1. Ga5InN6 in Pmc2_1, #26, temperature: 300, bands: hse06, carriers: holes, doping: 19: AMSET (r²SCAN's bands fitted to HSE06's, with spin-orbit coupling) mobility of holes at 300 K by AMSET 57 cm²/(V s), mobility of holes at 300 K by AMSET along the second-best axis 60 cm²/(V s), share of polar phonons in the pure crystal's scattering of holes at 300 K 73 %, rate at which polar phonons scatter holes in the pure crystal at 300 K 15.2 per ps, mobility with 10¹⁹ holes per cm³ at 300 K by AMSET 27 cm²/(V s), conductivity with 10¹⁹ holes per cm³ at 300 K by AMSET 43 S/cm